Simulation summary

Compound	Symmetry	Case	Theory	Remark	Result	measured
sodium zinc tin selenide Na2ZnSnSe4	I-42m	I-42m ordering, 33% unlike pairs	DFT-HSE06	-	crystallographic density Dx 4.745 g/cm3; mean nearest-neighbor separation 2.677 Å; a-axis lattice constant 7.635 Å; c lattice constant 19.66 Å	-
ruthenium beryllium germanide Ru2BeGe	P4/mmm	-	r2SCAN+rVV10	-	crystallographic density Dx 9.78 g/cm3; formation energy ΔEcp relative to the most competing phases 118 meV atom⁻¹; atomization energy per atom 5.53 eV/atom; density of states at the Fermi energy 0.71 per eV per atom	-
amorphous Y2O3-doped HfO2 (5.3 mol% Y2O3)	-	-	r2SCAN+rVV10	a learned potential made the glass	dens. 9.254 g/cm3; elastic modulus 157.479 GPa; average coordination number of the cations 6.581; average nearest-neighbor bond length 2.136 Å; ΔE_form -3.752 eV/atom	-
BiGa(BO3)2	R-3c	-	DFT-r2SCAN	-	crystallographic density Dx 6.19 g/cm3; formation energy ΔEcp relative to the most competing phases 20 meV atom⁻¹; atomization energy per atom 5.61 eV/atom	-
CrNb2O6	P42/mnm	-	DFT-r2SCAN	-	crystallographic density Dx 5.53 g/cm3; formation energy ΔEcp relative to the most competing phases 5 meV atom⁻¹; atomization energy per atom 6.45 eV/atom	-
Y-Sc-Al compound YScAl2	P4/mmm	-	DFT-r2SCAN	-	crystallographic density Dx 3.654 g/cm3; mean nearest-neighbor separation 3.027 Å; average distance between Y and its 8 nearest neighbours 3.027 Å; average distance between Sc and its 8 nearest neighbours 3.027 Å	-
a-Te64Se26P10	-	-	r2SCAN+rVV10	a learned potential made the glass	mass density ρm 5.15 g/cm3	-
Zn-Ga-Al compound Zn9Ga2Al	P4/mmm	-	DFT-r2SCAN	elastically unstable	crystallographic density Dx 6.97 g/cm3	-
nickel iron oxide NiFe2O4	C2/m	-	r2SCAN+U	-	crystallographic density Dx 5.38 g/cm3; formation energy ΔEcp relative to the most competing phases 54 meV atom⁻¹	NiFe2O4 (Fd-3m): density = 5.39 g/cm³ (ceramic, X-ray density, X-ray diffraction)
gallium ruthenium oxide Ga5RuO4	P1	-	DFT-r2SCAN	-	crystallographic density Dx 7.38 g/cm3; formation energy ΔEcp relative to the most competing phases 87 meV atom⁻¹; atomization energy per atom 4.63 eV/atom; density of states at the Fermi energy 0.06 per eV per atom	-
Ge2SiP4	I-42m	-	r2SCAN+rVV10	-	crystallographic density Dx 3.55 g/cm3; atomization energy per atom 3.92 eV/atom; density of states at the Fermi energy 0.013 per eV per atom	-
a-Zn0.54In0.46O1.23	-	-	r2SCAN+rVV10	a learned potential made the glass	dens. 6.273 g/cm3; elastic modulus 98.955 GPa; average coordination number of the cations 4.793; average nearest-neighbor bond length 2.076 Å; ΔE_form -1.648 eV/atom	-
Hf-Zr-Ir-Ga compound HfZrIr4Ga2	Cmmm	-	DFT-r2SCAN	-	crystallographic density Dx 15.59 g/cm3; mean nearest-neighbor separation 2.751 Å; a-axis lattice constant 5.931 Å; b lattice parameter 7.135 Å; c lattice constant 5.931 Å; average distance between Hf and its 12 nearest neighbours 2.821 Å	-
magnesium zinc oxide MgZnO2	Pmc21	-	DFT-r2SCAN	-	crystallographic density Dx 4.28 g/cm3; formation energy ΔEcp relative to the most competing phases 51 meV atom⁻¹; atomization energy per atom 4.47 eV/atom	-
vanadium ruthenium titanium nitride VRu2TiN4	P3m1	-	DFT-r2SCAN	-	crystallographic density Dx 7.654 g/cm3; mean nearest-neighbor separation 2.038 Å; a-axis lattice constant 2.857 Å; c lattice constant 10.95 Å; mean Ti-site bond distance (CN = 6) 2.064 Å	-
Ti6VNi5	P2/m	-	DFT-r2SCAN	-	crystallographic density Dx 6.37 g/cm3	-
La-Rh-Au-Ga compound La2Rh3AuGa4	P-4m2	-	DFT-r2SCAN	elastically unstable	crystallographic density Dx 9.15 g/cm3	-
a-Sb55Se38Sn7	-	-	r2SCAN+rVV10	a learned potential made the glass	dens. 5.739 g/cm3; elastic modulus 26.603 GPa; mean coordination 2.880; average nearest-neighbor bond length 2.782 Å; ΔE_form -0.082 eV/atom	-
YMn3Co2	Cmmm	-	DFT-r2SCAN	-	crystallographic density Dx 6.65 g/cm3; formation energy ΔEcp relative to the most competing phases 132 meV atom⁻¹; atomization energy per atom 3.93 eV/atom; density of states at the Fermi energy 0.54 per eV per atom	-
NaSr7Ti4V4N16	Cm	no spin	DFT-r2SCAN	-	crystallographic density Dx 4.66 g/cm3; atomization energy per atom 5.38 eV/atom; density of states at the Fermi energy 0.106 per eV per atom	-
a-Y2O3-HfO2-ZrO2 (34 mol% ZrO2 and 30.7 mol% Y2O3, balance HfO2)	-	-	r2SCAN+rVV10	a learned potential made the glass	dens. 6.333 g/cm3; elastic modulus 124.813 GPa; average coordination number of the cations 6.244; average nearest-neighbor bond length 2.199 Å; ΔE_form -3.779 eV/atom	-
La-Sm-Co compound LaSm2Co	Pnma	-	DFT-r2SCAN	-	crystallographic density Dx 7.38 g/cm3; density of states at the Fermi energy 0.73 per eV per atom	-
amorphous Hf55Ti45 oxide	-	-	r2SCAN+rVV10	a learned potential made the glass	mass density ρm 7.10 g/cm3	-
a-Te57Ag23Se20	-	-	r2SCAN+rVV10	a learned potential made the glass	dens. 6.437 g/cm3; elastic modulus 30.051 GPa; mean coordination 3.659; average nearest-neighbor bond length 2.810 Å; ΔE_form 0.047 eV/atom	-
SbTe5	C2	-	r2SCAN+D4	-	crystallographic density Dx 5.93 g/cm3; formation energy ΔEcp relative to the most competing phases 27 meV atom⁻¹	-
a-SiO2-B2O3-TiO2 (19.8 mol% B2O3 and 13.2 mol% TiO2, balance SiO2)	-	-	r2SCAN+rVV10	a learned potential made the glass	dens. 2.269 g/cm3; elastic modulus 50.792 GPa; average coordination number of the cations 3.704; average nearest-neighbor bond length 1.578 Å; ΔE_form -2.854 eV/atom	-
copper cobalt oxide CuCo3O6	C2/m	-	DFT-r2SCAN	-	crystallographic density Dx 5.60 g/cm3; formation energy ΔEcp relative to the most competing phases 94 meV atom⁻¹; atomization energy per atom 4.59 eV/atom; density of states at the Fermi energy 0.22 per eV per atom	-
lanthanum rhodium copper arsenide La2Rh3CuAs4	P-4m2	-	DFT-r2SCAN	-	crystallographic density Dx 8.46 g/cm3	-
Sb4 Se1 Y5	Immm	-	DFT-r2SCAN	-	crystallographic density Dx 5.84 g/cm3; formation energy ΔEcp relative to the most competing phases 4 meV atom⁻¹; atomization energy per atom 4.87 eV/atom; density of states at the Fermi energy 0.22 per eV per atom	-
As1 Ga1 Sr2 Te5	Cmc21	-	r2SCAN+rVV10	-	crystallographic density Dx 5.59 g/cm3	-
Cu1 Ge15 O48 Sn8	P1	-	DFT-r2SCAN	-	crystallographic density Dx 4.98 g/cm3; formation energy ΔEcp relative to the most competing phases 112 meV atom⁻¹; atomization energy per atom 4.79 eV/atom	-
Ba3 Mg1 O8 Si2	Fd-3	-	DFT-r2SCAN	-	crystallographic density Dx 4.40 g/cm3; atomization energy per atom 5.88 eV/atom	-